First-principles data

With spin-polarised G₀W₀@HSE06, we obtain for FeAlCrO$_4$ (Imma, orthorhombic) an E(lowest unoccupied d) − E$_{CBM}$ (G₀W₀/HSE06) of 0.00 eV.